First-principles data

formula; space group; method; result
ferroelectric lithium metatantalate; R3c; HSE; magnetic moment 0.00 μB per formula unit
LiInSi2O6; C2/c; r²SCAN+rVV10; magnetic moment per formula unit 0.00 μB